At the r²SCAN+rVV10 level, hexagonal Mg3TeSe2 in P63/mmc, No. 194 shows a volume of the unit cell (Z = 2) of 265.8 Å³.
According to DFT-r2SCAN, tetragonal BaPtSi3 in I4mm, No. 107 has a cell volume V of 197.2 Å³ and a number of formula units Z of 2.
According to DFT-r2SCAN, cubic VIrSn in F-43m, No. 216 has a volume of the unit cell of 221.4 Å³ and a number of atoms in the cell of 12.
According to MS-PBEl, Ru4GeSi in P4/mmm has a cell volume V of 90.02 Å³ and a number of formula units Z of 1.
According to DFT-PBEsol, orthorhombic Ta3NbW2Mo2 in Pmm2, No. 25 has a volume of the conventional unit cell of 131.1 Å³, a number of formula units Z of 1 and a volume per atom of 16.39 Å³.
According to r²SCAN+rVV10, SrYAgSe3 in Pnma has a volume of the conventional unit cell of 607.0 Å³ and a number of atoms in the cell of 24.
According to r²SCAN+rVV10, monoclinic YAcGaN3 in C2/c, No. 15 has a volume of the unit cell of 727.7 Å³ and a number of formula units Z of 8.
At the HSE12 level, cubic TiAl in Fd-3m, No. 227 (remark: doubtful) shows a unit-cell volume of 262.1 Å³ and a number of atoms in the cell of 16.
At the DFT-r2SCAN level, tetragonal Y4ZrN5 in I4/m, No. 87 shows a cell volume (Z = 2) of 279.9 Å³.
According to PET-OMat-S (machine-learned potential), orthorhombic TaTiSi4 in F222, No. 22 has a cell volume (24 atoms) of 346.8 Å³.
According to DFT-PBEsol, orthorhombic MoFe2B4 in Immm, No. 71 has a cell volume (Z = 2) of 113.5 Å³ and a volume per atom of 8.104 Å³.
According to DFT-r2SCAN, cadmium thiogallate (CdGa2S4) has a cell volume V (14 atoms) of 319.9 Å³ and a volume per atom of 22.85 Å³.
At the SevenNet-l3i5 (machine-learned potential) level, orthorhombic Mn5Ni in Pmmm, No. 47 shows a unit cell volume of 68.32 Å³, a number of formula units Z of 1 and a volume per atom of 11.39 Å³.
According to DFT-r2SCAN, tetragonal Sr2Pd4SbAs3 in P-4m2, No. 115 has a unit cell volume of 208.2 Å³ and a number of formula units Z of 1.
At the DFT-PBEsol level, monoclinic Ag2InGaGeO6 in C2, No. 5 shows a conventional cell volume (22 atoms) of 299.2 Å³.
At the r²SCAN+U level, monoclinic PrEuTiO4 in Cc, No. 9 shows a cell volume of 1552 Å³ and a number of atoms in the cell of 112.
According to DFT-r2SCAN, ScCuSi in P-6m2 has a cell volume V of 187.0 Å³ and a number of formula units Z of 4.
According to PET-MAD (a learned potential that was trained on r²SCAN), at its own relaxed structure and not DFT's, YCu in Pm-3m has a unit cell volume (2 atoms) of 41.54 Å³.
At the rigid-ion Morse (force field) level, BaTiO3 in Amm2 (remark: doubtful) shows a cell volume of 128.2 Å³ and a number of formula units Z of 2.
At the DFT-PBEsol level, monoclinic Ti6C5 in C2/m, No. 12 shows a volume of the conventional unit cell of 239.0 Å³ and a number of formula units Z of 2.
At the DFT-r2SCAN level, tetragonal Ti4NbN5 in I4/m, No. 87 shows a unit cell volume of 195.0 Å³ and a number of atoms in the cell of 20.
According to DFT-r2SCAN, orthorhombic YFeAl2 in Cmcm, No. 63 has a cell volume (Z = 4) of 295.1 Å³.
According to DFT-r2SCAN, monoclinic Li4TiTcO6 in C2, No. 5 has a volume of the conventional unit cell (24 atoms) of 215.5 Å³.
According to DFT-r2SCAN, orthorhombic HfTi2Ge in Cmcm, No. 63 has a unit cell volume (16 atoms) of 283.0 Å³.